[DFT (r2SCAN)] Ta5Nb [Cmmm]: volume of the unit cell (Z = 2) = 216.6 Å³
[PET-OMAD-S (machine-learned potential)] In4Al3P6Sb [Cm]: volume of the unit cell = 677.5 Å³, number of atoms in the cell = 28, volume per atom = 24.20 Å³
[PBEsol+D3] ordered MgSe₀.₂Te₀.₈ [#82]: volume of the unit cell = 629.1 Å³, number of atoms in the cell = 20, volume per atom = 31.46 Å³
[optPBE-vdW] Y₄Ga₃Sn [#25]: volume of the unit cell = 200.6 Å³, number of atoms in the cell = 8
[DFT (r2SCAN)] KNa₂BaH₅ [#5]: volume of the unit cell = 658.4 Å³, number of atoms in the cell = 36
[DFT (PBEsol)] ZrNiAl-type LaPtSn: volume of the unit cell = 208.3 Å³, number of formula units Z = 3, volume per atom = 23.14 Å³
[r2SCAN+U] K₂Co₂O₃ [#5]: volume of the unit cell (14 atoms) = 250.2 Å³
[EAM (force field)] hcp Cu: volume of the unit cell = 23.95 Å³, number of atoms in the cell = 2
[hybrid DFT (HSE06)] γ-WO₃: volume of the unit cell (32 atoms) = 444.2 Å³
[DFT (PBEsol)] Ca2BiNbO6 [P4/mmm]: volume of the unit cell = 146.8 Å³, number of formula units Z = 1
[r2SCAN+rVV10] La₂NiI [#62]: volume of the unit cell = 476.2 Å³, number of atoms in the cell = 16, volume per atom = 29.76 Å³
[DFT (LDA)] Mg₃BN₃ [#123]: volume of the unit cell (Z = 1) = 72.28 Å³